Simulation summary

When monoclinic Ag7In2Ga2 intermetallic in C2/m is calculated with DFT-r2SCAN, the (ρλ)_max (worst transport axis) is 16.2 ×10⁻¹⁶ Ω m². When tetragonal LaNiRhSnP in P4/nmm is calculated with DFT-r2SCAN, the (ρλ)_max (worst transport axis) is 17.6 ×10⁻¹⁶ Ω m². When hexagonal Ba2Au3Sn6 intermetallic in P-62m is calculated with DFT-r2SCAN, the (ρλ)_max (worst transport axis) is 40.8 ×10⁻¹⁶ Ω m². We ran DFT-r2SCAN on tetragonal copper silver antimonide (CuAgSb) in I4/mmm and found that its (ρλ)_max (worst transport axis) is 15.0 ×10⁻¹⁶ Ω m². We ran DFT-r2SCAN on V2Mo2Al3 in R-3m and found that its (ρλ)_max (worst transport axis) is 22.4 ×10⁻¹⁶ Ω m². When SrCa2 in Cmcm is calculated with DFT-r2SCAN, the (ρλ)_max (worst transport axis) is 123 ×10⁻¹⁶ Ω m². We ran DFT-r2SCAN on rhombohedral Mg4Pd3Pt intermetallic in R-3m and found that its (ρλ)_max (worst transport axis) is 10.5 ×10⁻¹⁶ Ω m². We ran DFT-r2SCAN on tetragonal Y5BSe4 in I4/m and found that its (ρλ)_max (worst transport axis) is 24.7 ×10⁻¹⁶ Ω m². We ran DFT-r2SCAN on tetragonal In4Ga5Sn intermetallic in P4/nmm and found that its (ρλ)_max (worst transport axis) is 14.2 ×10⁻¹⁶ Ω m². We ran DFT-r2SCAN on rhombohedral Ca4Ag2AuZn intermetallic in R-3m and found that its (ρλ)_max (worst transport axis) is 12.1 ×10⁻¹⁶ Ω m². We ran DFT-r2SCAN on monoclinic La4Au2In5 intermetallic in P2/m and found that its (ρλ)_max (worst transport axis) is 29.9 ×10⁻¹⁶ Ω m². We ran DFT-r2SCAN on monoclinic Mg2In8Sn intermetallic in C2/m and found that its (ρλ)_max (worst transport axis) is 14.1 ×10⁻¹⁶ Ω m².